Simulation summary

DFT-r2SCAN run on Y4Al4O11 in Pm finished: calculated E_g of the non-polar reference phase = 0.49 eV
DFT-r2SCAN run on Mg15Cr in P-6m2 finished: formation energy = 0.03 eV atom⁻¹
DFT-r2SCAN run on Sr6Mg5In in Cmmm finished: lightness (L*) = 83, a* = -3, colour coordinate b* = 4, chroma (C*_ab) = 5
DFT-HSE06 run on NaAgRe2O8 in C2/m finished: calculated smallest direct gap = 4.05 eV, calculated E_gap with SO coupling = 3.93 eV, calculated smallest direct gap including spin–orbit coupling (SOC) = 3.99 eV